Calculated properties

crystal	symmetry	method	remark	result
Ge5Si	Imm2	DFT (LDA)	-	cell volume (Z = 2) 256.9 Å³
triclinic S₆O₁₈	P1̄	r2SCAN+D4	-	cell volume V (Z = 1) 327.1 Å³
rhombohedral Sb₂Te₃	-	r2SCAN+D4	-	conventional cell volume (hexagonal axes, 15 atoms) 496.6 Å³; volume per atom 33.11 Å³
CuAu-ordered InGaP2	P-4m2	DFT-PBEsol	-	conventional cell volume 90.39 Å³; number of formula units Z 1
triclinic Sc₈Te₅S₃Se₂	P1	DFT-PBEsol	-	cell volume V 412.7 Å³; number of formula units Z 1
rhombohedral Ru-Co-Ni-Al compound Ru₂CoNiAl₄	R3̄m	PET-OMat-S (machine-learned potential)	-	volume of the conventional unit cell (hexagonal axes) 304.4 Å³; number of atoms in the cell 24; volume per atom 12.69 Å³
ZrSnO4	P21/c	rigid-ion Morse (force field)	-	volume of the unit cell (12 atoms) 136.5 Å³
monoclinic indium aluminum tin telluride In₂Al₂SnTe₄	C2	r2SCAN+rVV10	-	unit-cell volume 602.8 Å³; number of atoms in the cell 18
orthorhombic Nb-Ir-Co compound NbIrCo₂	Amm2	DFT-r2SCAN	-	cell volume V 207.1 Å³; number of atoms in the cell 16
tetragonal Ni-Ag-Cu compound NiAgCu₂	I4̄m2	DFT-PBEsol	-	unit-cell volume (8 atoms) 99.26 Å³
cubic Y-Zr-Re compound YZr₂Re	Fm3̄m	DFT-r2SCAN	-	conventional cell volume (Z = 4) 335.2 Å³; volume per atom 20.95 Å³
CaAg2Sn	Pmmn	DFT-r2SCAN	doubtful: it relaxed to a cell whose proportions differ from the given one's by over 8%	unit cell volume (Z = 2) 182.3 Å³
tetragonal magnesium tin oxide MgSnO₂	P4mm	DFT (LDA)	-	cell volume (4 atoms) 66.86 Å³
FrBe2BO3F2	R32	LDA+SOC	-	unit cell volume (hexagonal axes) 357.4 Å³; number of atoms in the cell 27
orthorhombic calcium rhodium phosphide CaRh₅P₂	Immm	DFT-r2SCAN	-	unit cell volume (Z = 2) 245.0 Å³; volume per atom 15.31 Å³
trigonal Ta₂Mo₂S₇Se	P3m1	rVV10	-	unit cell volume 236.0 Å³; number of formula units Z 1; volume per atom 19.67 Å³
orthorhombic barium ruthenium oxide BaRuO₃	Cmcm	DFT-r2SCAN	-	cell volume V 278.4 Å³; number of atoms in the cell 20
cubic copper manganese selenide CuMn₂Se₄	Fd3̄m	DFT-r2SCAN	-	cell volume V 1143 Å³; number of formula units Z 8
orthorhombic Hg₇SSe₆	Imm2	PBE+D3(BJ)	-	cell volume V 817.7 Å³; number of formula units Z 2
orthorhombic lead magnesium selenide Pb₂MgSe₃	Immm	DFT-PBEsol	-	unit cell volume (12 atoms) 309.5 Å³
SrZn2MoN4	P213	DFT-r2SCAN	-	cell volume V (Z = 4) 454.4 Å³
monoclinic CuSnZnMnSe₄	C2	SevenNet-0 (machine-learned potential)	-	unit cell volume (16 atoms) 409.3 Å³
tetragonal ordered NdIn₀.₅Ga₀.₅	P4/mmm	DFT-PBEsol	-	unit cell volume 102.5 Å³; number of atoms in the cell 4
rhombohedral InBAsSb	R3m	PET-OMat-S (machine-learned potential)	-	unit cell volume (hexagonal axes, Z = 3) 264.7 Å³; volume per atom 22.06 Å³